First-principles data

PBEsol run on LaGaAl2O6 (P-1, #2) finished: unit cell volume = 244.1 Å³, number of formula units Z = 2